Calculated properties

Calculations on BaAl2TeSe3 (space group C2) with HSEsol yield a volume of the conventional unit cell (Z = 2) of 415.2 Å³.
Calculations on Zn$_{3}$AgBa$_{2}$ (space group #8) with DFT-r2SCAN yield a unit cell volume (12 atoms) of 315.8 Å³ and a volume per atom of 26.32 Å³.
Calculations on MgSrS$_{2}$ (space group #123) with DFT-PBEsol yield a unit cell volume of 90.88 Å³, a number of atoms in the cell of 4 and a volume per atom of 22.72 Å³.
Calculations on Cu$_{2}$ZrSiGe (space group #63) with MACE-MPA-0 (machine-learned potential) yield a unit cell volume (20 atoms) of 299.4 Å³.
Calculations on CuSbS$_{2}$ (space group #166) with DFT-PBEsol yield a unit cell volume (hexagonal axes) of 217.6 Å³ and a number of formula units Z of 3.
Calculations on SnPtS2Te2 (space group Cm) with PET-MAD-S 1.6 (machine-learned potential) yield a cell volume V (24 atoms) of 644.9 Å³.
With PET-OMat-S (machine-learned potential), we obtain for Ir$_{2}$TaZr$_{5}$ (space group #115) a volume of the unit cell of 155.4 Å³ and a number of formula units Z of 1.
Calculations on TiNb2As (space group I-4) with SevenNet-l3i5 (machine-learned potential) yield a unit cell volume of 554.5 Å³ and a number of formula units Z of 8.
Calculations on Cu$_{3}$MnTi$_{8}$ (space group #123) with DFT-r2SCAN yield a volume of the unit cell of 185.6 Å³ and a number of formula units Z of 1.
Calculations on SnGe$_{7}$Te$_{8}$ (space group #8) with optB88-vdW yield a unit cell volume of 969.2 Å³ and a number of formula units Z of 2.
Calculations on Ba2CuZnSn2 (space group P-6m2) with DFT-r2SCAN yield a volume of the unit cell of 186.4 Å³ and a number of formula units Z of 1.
With DFT-r2SCAN, we obtain for GaZnBa (space group #2) a conventional cell volume of 173.0 Å³ and a number of formula units Z of 2.
With DFT-PBEsol, we obtain for VTaK$_{2}$O$_{6}$ (space group #123) a unit cell volume (10 atoms) of 118.6 Å³.
Calculations on Cr3MoO12 (space group I4mm) with RPBE (remark: doubtful: it relaxed to a cell whose proportions differ from the given one's by over 8%) yield a unit cell volume (Z = 2) of 528.4 Å³.
Calculations on AlAu (space group #62) with DFT-HSE06 yield a unit cell volume of 137.3 Å³ and a number of atoms in the cell of 8.
With DFT-PBEsol, we obtain for Cu$_{2}$FeWSb$_{2}$ (space group #99) a cell volume (Z = 1) of 95.21 Å³.
Calculations on NiPd$_{3}$GeSi$_{3}$ (space group #6) with DFT-r2SCAN yield a cell volume (8 atoms) of 115.5 Å³.
Calculations on bcc Ta with DFT-r2SCAN yield a unit cell volume of 36.30 Å³ and a number of atoms in the cell of 2.
Calculations on D03 Mn$_{3}$Si with DFT-r2SCAN (remark: doubtful: the run may have ended in a false, metastable or unconverged electronic or spin state) yield a conventional cell volume of 172.8 Å³, a number of atoms in the cell of 16 and a volume per atom of 10.80 Å³.
Calculations on W$_{2}$O$_{5}$ (space group #10) with r2SCAN+U+rVV10 yield a cell volume V of 187.3 Å³ and a number of formula units Z of 2.
Calculations on BaB$_{2}$S$_{4}$ (space group #9) with DFT-r2SCAN yield a volume of the unit cell (28 atoms) of 606.2 Å³ and a volume per atom of 21.65 Å³.
Calculations on SnInSb (space group #186) with r2SCAN+D3(BJ) yield a unit cell volume (Z = 2) of 175.3 Å³ and a volume per atom of 29.21 Å³.
Calculations on Zn$_{2}$Na$_{4}$K$_{2}$O$_{5}$ (space group #136) with r2SCAN+rVV10 yield a volume of the conventional unit cell (26 atoms) of 410.0 Å³ and a volume per atom of 15.77 Å³.
Calculations on CaSb$_{4}$Te$_{7}$ (space group #164) with HSE06+D3 yield a unit cell volume (12 atoms) of 367.0 Å³.
With HISS, we obtain for PbMnY (space group #194) a volume of the conventional unit cell of 148.8 Å³ and a number of formula units Z of 2.
With HSE06+D3, we obtain for AsN9 (space group R-3) a unit cell volume (hexagonal axes, 60 atoms) of 941.5 Å³.
With SG4, we obtain for La2Cu2GeGa (space group P-6m2) a volume of the conventional unit cell of 129.1 Å³ and a number of formula units Z of 1.
With DFT-r2SCAN, we obtain for Cr$_{3}$SiTe$_{3}$ (space group #166) a volume of the conventional unit cell (hexagonal axes, 21 atoms) of 458.0 Å³ and a volume per atom of 21.81 Å³.
With DFT-PBE, we obtain for ordered CdS$_{0.25}$Te$_{0.75}$ (space group #6) a unit cell volume (8 atoms) of 255.8 Å³ and a volume per atom of 31.97 Å³.
With rev-vdW-DF2, we obtain for HfSe$_{3}$ (space group #60) a cell volume V of 1161 Å³, a number of atoms in the cell of 48 and a volume per atom of 24.18 Å³.
Calculations on LaSH (space group P-6m2) with DFT-r2SCAN yield a cell volume of 55.03 Å³, a number of formula units Z of 1 and a volume per atom of 18.34 Å³.
With DFT-PBEsol, we obtain for In$_{3}$Ga$_{2}$As$_{4}$Bi (space group #160) a unit cell volume (hexagonal axes) of 830.6 Å³ and a number of atoms in the cell of 30.